Task: estimate the r²SCAN+rVV10 result for monoclinic GaHfSbO6 (P21/c).
Answer: unit cell volume 772.6 Å³, number of atoms in the cell 72 and volume per atom 10.73 Å³

Task: estimate the MEAM (force field) result for tetragonal Fe5Ni (P4/mmm) (remark: not the ground state; doubtful: it relaxed to a cell whose proportions differ from the given one's by over 8%).
Answer: unit cell volume (Z = 1) 70.16 Å³

Q: What does GGA-PBEsol give for diamond-cubic Ge (Fd-3m)?
A: The unit cell volume is 184.0 Å³ and the number of atoms in the cell is 8.

Task: estimate the GGA-PBEsol result for cubic VCo2Sn (Fm-3m).
Answer: unit cell volume 209.1 Å³ and number of formula units Z 4

Q: What does r²SCAN+rVV10 give for tetragonal CaMg3Se4 (P4/mmm)?
A: The unit cell volume is 174.3 Å³ and the number of formula units Z is 1.

Q: What does r²SCAN give for cubic LiTcO4 (F-43m)?
A: The unit cell volume is 595.2 Å³, the number of formula units Z is 4 and the volume per atom is 24.80 Å³.

Task: estimate the GGA-PBEsol result for monoclinic Zn3Ge3P3Sb2As (Cm).
Answer: unit cell volume 547.3 Å³ and number of formula units Z 2

Q: What does EAM (force field) give for triclinic AlCu (P-1)?
A: The unit cell volume (10 atoms) is 134.4 Å³.

Q: What does PBEsol+D3(BJ) give for trigonal MgCd2Zn3S6 (P3m1)?
A: The unit cell volume is 256.4 Å³ and the number of formula units Z is 1.

Q: What does SevenNet-0 (machine-learned potential) give for tetragonal ordered Ba0.5Sr0.5ZrO3 (P4/mmm)?
A: The unit cell volume is 150.9 Å³, the number of atoms in the cell is 10 and the volume per atom is 15.09 Å³.

Q: What does GGA-PBEsol give for orthorhombic Ru6Ta5MoNi4 (Fmm2)?
A: The unit cell volume (Z = 4) is 901.3 Å³ and the volume per atom is 14.08 Å³.

Task: estimate the r²SCAN result for orthorhombic VPd2Au (Cmcm).
Answer: unit cell volume 245.0 Å³, number of atoms in the cell 16 and volume per atom 15.31 Å³

Task: estimate the GGA-PBEsol result for Zr2InN (P63/mmc).
Answer: unit cell volume (Z = 2) 136.3 Å³

Q: What does PET-OMat-S+D3(BJ) (machine-learned potential) give for rhombohedral YHBrI (R3m)?
A: The unit cell volume (hexagonal axes) is 284.9 Å³ and the number of formula units Z is 3.

Q: What does HSE give for Ti5Fe4Au (P4/mmm)?
A: The unit cell volume (Z = 1) is 134.7 Å³ and the volume per atom is 13.47 Å³.

Q: What does r²SCAN give for Ga2TcCl6 (Fm-3m)?
A: The unit cell volume is 905.0 Å³ and the number of atoms in the cell is 36.

Task: estimate the PET-OMAD-S (machine-learned potential) result for monoclinic K2Tl3InCl6 (C2).
Answer: unit cell volume 747.2 Å³, number of atoms in the cell 24 and volume per atom 31.13 Å³

Task: estimate the PBE+U result for monoclinic Li5Mn3P4O16 (Pm).
Answer: unit cell volume 301.6 Å³ and number of formula units Z 1

Q: What does r²SCAN+rVV10 give for trigonal Nb5N4 (P31m)?
A: The unit cell volume (Z = 6) is 631.3 Å³.

Q: What does SevenNet-0 (machine-learned potential) give for ScCu4In (F-43m)?
A: The unit cell volume is 355.4 Å³, the number of formula units Z is 4 and the volume per atom is 14.81 Å³.

Task: estimate the r²SCAN+rVV10 result for tetragonal SiSe2 (I4/mcm).
Answer: unit cell volume (Z = 4) 361.6 Å³

Task: estimate the GGA-PBEsol result for orthorhombic InAlGaAs3 (C2221).
Answer: unit cell volume 586.7 Å³ and number of atoms in the cell 24

Task: estimate the r²SCAN result for MnAl3N4 (Pm).
Answer: unit cell volume (8 atoms) 85.92 Å³

Q: What does r²SCAN+rVV10 give for trigonal LiPt2Te3 (P-3m1)?
A: The unit cell volume is 296.5 Å³, the number of formula units Z is 2 and the volume per atom is 24.71 Å³.